Calculated properties

According to r²SCAN with spin-orbit coupling, BiPoI (R-3m) has an energy gap at the r²SCAN level with spin–orbit interaction of 0.00 eV and a topological bandgap Eg from r2SCAN of 0.00 eV.